compound	symmetry	system	theory	result
La4Bi2PS	Imma	-	r²SCAN+rVV10	E_hull 63 meV atom⁻¹; E_coh per atom 5.27 eV/atom; D(EF) 0.36 per eV per atom; Sommerfeld constant without mass enhancement 6.80 mJ/(mol K²); ρ_calc 6.92 g/cc; formation enthalpy with spin-orbit coupling -1.686 eV/atom
VPd5Au2	Pbam	-	DFT-r2SCAN	E_hull 7 meV atom⁻¹; E_coh per atom 4.20 eV/atom; D(EF) 0.52 per eV per atom; Sommerfeld constant without mass enhancement 9.76 mJ/(mol K²); ρ_calc 13.14 g/cc; formation enthalpy with spin-orbit coupling -0.203 eV/atom
CaMgAl4C4	P2/m	element: Mg	a learned potential, harmonic, at constant volume, without any electrons' part, on a structure that the potential relaxed and DFT didn't	harmonic phonon heat capacity at 298 K calculated with a machine-learned potential 176 J/(mol K)
Y2RhB6	Pbam	-	DFT-r2SCAN	E_hull 29 meV atom⁻¹; E_coh per atom 6.33 eV/atom; D(EF) 0.36 per eV per atom; Sommerfeld constant without mass enhancement 7.65 mJ/(mol K²); ρ_calc 5.93 g/cc
InVSe2	P-6m2	-	DFT-r2SCAN	E_hull 180 meV atom⁻¹; E_coh per atom 3.72 eV/atom; D(EF) 0.18 per eV per atom; Sommerfeld constant without mass enhancement 1.72 mJ/(mol K²); ρ_calc 5.95 g/cc
Co2C	Pbcn	-	PBEsol+DMFT	Sommerfeld coefficient γ 11.445 mJ/(mol K²)
ZrRuGa	P-62m	-	DFT-r2SCAN	E_hull 0.0 meV atom⁻¹; E_coh per atom 5.65 eV/atom; D(EF) 0.27 per eV per atom; Sommerfeld constant without mass enhancement 1.95 mJ/(mol K²); ρ_calc 8.81 g/cc
Rh2Al8Si	C2/m	-	DFT-r2SCAN	E_hull 72 meV atom⁻¹; E_coh per atom 4.47 eV/atom; D(EF) 0.22 per eV per atom; Sommerfeld constant without mass enhancement 5.6 mJ/(mol K²); ρ_calc 4.46 g/cc
Au2Sb	Cmcm	-	DFT-r2SCAN	E_hull 46 meV atom⁻¹; E_coh per atom 3.11 eV/atom; D(EF) 0.39 per eV per atom; Sommerfeld constant without mass enhancement 2.73 mJ/(mol K²); ρ_calc 12.96 g/cc; formation enthalpy with spin-orbit coupling 0.020 eV/atom
YMg4Ni	Pmma	-	DFT-r2SCAN	E_hull 18 meV atom⁻¹; E_coh per atom 2.73 eV/atom; D(EF) 0.50 per eV per atom; Sommerfeld constant without mass enhancement 7.08 mJ/(mol K²); ρ_calc 3.16 g/cc
Sc5As4Se	I4/m	-	r²SCAN+rVV10, harmonic	edge wavenumber ratio ν_high/ν_low for the first gap in the r2SCAN lattice vibration spectrum (1 in the absence of a gap) 1; r2SCAN zero-point vibrational energy 34.9 meV atom⁻¹; phonon entropy at 298 K calculated with r2SCAN 297 J/(mol K)
Na6Cu3P4O16	I-43d	-	a learned potential, harmonic, at constant volume, without any electrons' part, on a structure that the potential relaxed and DFT didn't	harmonic phonon heat capacity at 298 K calculated with a machine-learned potential 505 J/(mol K)
Ti4NbIn3	I4/mmm	-	DFT-r2SCAN	E_hull 6 meV atom⁻¹; E_coh per atom 4.28 eV/atom; D(EF) 0.48 per eV per atom; Sommerfeld constant without mass enhancement 9.04 mJ/(mol K²); ρ_calc 7.08 g/cc
Ti2Si5	P-4m2	-	PET-MAD, harmonic, at constant volume, on a structure that the potential relaxed and DFT didn't	harmonic phonon heat capacity at 298 K calculated with a machine-learned potential 147.0 J/(mol K)
NiInBi	F-43m	-	DFT-r2SCAN	E_hull 114 meV atom⁻¹; E_coh per atom 3.15 eV/atom; D(EF) 0.39 per eV per atom; Sommerfeld constant without mass enhancement 2.73 mJ/(mol K²); ρ_calc 9.78 g/cc; formation enthalpy with spin-orbit coupling -0.002 eV/atom
TiMoTaSe6	P3m1	-	PBEsol+DMFT	Sommerfeld coefficient γ 10.278 mJ/(mol K²)
TaRu5Si4	P4/mmm	-	PBEsol+DMFT	Sommerfeld coefficient γ 8.58 mJ/(mol K²)
Sr3Rh3Cu8	Immm	-	DFT-r2SCAN	E_hull 124 meV atom⁻¹; E_coh per atom 3.81 eV/atom; D(EF) 0.48 per eV per atom; Sommerfeld constant without mass enhancement 15.8 mJ/(mol K²); ρ_calc 6.92 g/cc
CdCo2P2	I4/mmm	+1.5% biaxial strain in the (100) plane, other dimensions held	PBEsol+DMFT	Sommerfeld coefficient γ 13.675 mJ/(mol K²)
SrAu4Zn2	I4/mmm	-	DFT-r2SCAN	E_hull 31 meV atom⁻¹; E_coh per atom 3.11 eV/atom; D(EF) 0.25 per eV per atom; Sommerfeld constant without mass enhancement 4.13 mJ/(mol K²); ρ_calc 12.51 g/cc; formation enthalpy with spin-orbit coupling -0.476 eV/atom
Na3Gd(CO3)3	Ama2	-	DFT-r2SCAN	vibrational entropy S_vib at T = 50 K 22 J/(mol K); vibrational entropy S_vib at T = 100 K 88 J/(mol K); vibrational entropy S_vib at T = 200 K 216 J/(mol K); vibrational entropy S_vib at T = 298 K 312 J/(mol K); vibrational entropy S_vib at T = 600 K 523 J/(mol K); vibrational entropy S_vib at T = 1000 K 704 J/(mol K)
CsErS2	R-3m	-	r²SCAN+rVV10	CV,m at 50 K 36.4 J/(mol K); CV,m at 100 K 66.0 J/(mol K); CV,m at 200 K 88.0 J/(mol K); CV,m at 298 K 94.0 J/(mol K); CV,m at 600 K 98.4 J/(mol K); CV,m at 1000 K 99.2 J/(mol K)
MgBi3	Imm2	-	r²SCAN+rVV10	E_hull 146 meV atom⁻¹; E_coh per atom 2.35 eV/atom; D(EF) 0.63 per eV per atom; Sommerfeld constant without mass enhancement 5.96 mJ/(mol K²); ρ_calc 9.00 g/cc; formation enthalpy with spin-orbit coupling 0.023 eV/atom
Ba2Cu2AmNbO8	P4/mmm	-	DFT-r2SCAN	E_hull 11 meV atom⁻¹; E_coh per atom 5.62 eV/atom; D(EF) 0.14 per eV per atom; Sommerfeld constant without mass enhancement 4.5 mJ/(mol K²); ρ_calc 7.69 g/cc; formation enthalpy with spin-orbit coupling -2.536 eV/atom